Simulation summary

ThTe (100) on an Y₃Al₅O₁₂ (100) substrate / r2SCAN+rVV10 / shortest distance across 2.27 Å / interface dipole 1.39 eV
V₃B₂ (100) on a Bi₂Te₃ (0001) substrate / r2SCAN+rVV10 / shortest distance across 2.23 Å
SiO₂ (001) [I4̄2d] on a CdUO₄ (010) substrate / r2SCAN+rVV10 / shortest distance across 1.63 Å
HgIn (011̄2) on a MgCO₃ (101̄4) substrate / r2SCAN+rVV10 / shortest distance across 2.81 Å / interface dipole 0.279 eV
body-centered cubic W (110) on a Ba₃As₁₄ (011) substrate / r2SCAN+rVV10 / shortest distance across 2.47 Å / interface dipole 0.41 eV
PdSe₂ (001) on a GaAs (100) substrate, fit 2 / r2SCAN+rVV10 / shortest distance across 2.40 Å / interface dipole -0.894 eV
P4/nmm ThOS(001) on R-3 Ba2BiSbO6(01-12) / r2SCAN+rVV10 / shortest distance across 3.21 Å
In (110) on a BaI₂ (100) substrate / r2SCAN+rVV10 / shortest distance across 3.21 Å / interface dipole -0.148 eV
BaMg₂Sb₂ (0001) on a trigonal SiO₂ (101̄1) substrate, fit 3 / r2SCAN+rVV10 / shortest distance across 1.83 Å
MnAl (001) on a MgAl₂O₄ (100) substrate / r2SCAN+rVV10 / shortest distance across 1.78 Å
Fm-3m Cu(110) on F-43m BAs(110), fit 3 / r2SCAN+rVV10 / shortest distance across 2.02 Å / interface dipole -0.513 eV
Sr (101̄1) on an AlN (101̄0) substrate / r2SCAN+rVV10 / shortest distance across 2.46 Å / interface dipole -1.07 eV